Simulation summary

compound, symmetry, case, theory, remark, result
antimonselite (antimony selenide), -, "antimony-site zinc (Zn_Sb), Wyckoff 4c, x = 0.03, y = 0.25, z = 0.17", DD-RSH-CAM, -, transition level above valence band (+1/-1) 0.46 eV; transition level below conduction band (+1/-1) 0.93 eV
MgZn7O8, Cm, interstitial Mg, HSE06, further charges may be stable, transition level above valence band (+2/+1) 2.64 eV; transition level below conduction band (+2/+1) 0.18 eV; transition level above valence band (+1/0) 2.77 eV; transition level below conduction band (+1/0) 0.04 eV
SrCaP2, P-62m, "S on P's site, site 4h at 1/3 2/3 0.31", HSE06, -, transition level above valence band (+1/0) 0.29 eV; transition level below conduction band (+1/0) 0.84 eV; transition level above valence band (0/-1) 0.36 eV; transition level below conduction band (0/-1) 0.77 eV
Si2N2O, Cmc21, P on Si's site next to P on Si's site, HSE06, -, transition level above valence band (+2/0) 3.31 eV; transition level below conduction band (+2/0) 3.29 eV; transition level above valence band (0/-2) 5.49 eV; transition level below conduction band (0/-2) 1.12 eV
Ba4Ga2O7, P21/c, "K on Ba's site, site 4e at 0.25 0.55 0.79", r²SCAN with HSE06 band edges, -, transition level above valence band (0/-1) 1.05 eV; transition level below conduction band (0/-1) 3.99 eV
baddeleyite (zirconia), -, gallium–fluorine complex (Ga_Zr–Fᵢ), HSE06, -, transition level above valence band (0/-2) 2.07 eV; transition level below conduction band (0/-2) 3.14 eV
Nb₂NiRuSn₂, I-42d, tin-site gallium (Ga_Sn), HSE06, -, transition level above valence band (0/-1) 0.00 eV; transition level below conduction band (0/-1) 0.57 eV
Mg2Si2AsP3, C2, Si on Mg's site, r²SCAN with HSE06 band edges, -, transition level above valence band (+2/+1) 1.22 eV; transition level below conduction band (+2/+1) 0.71 eV; transition level above valence band (+1/0) 1.55 eV; transition level below conduction band (+1/0) 0.38 eV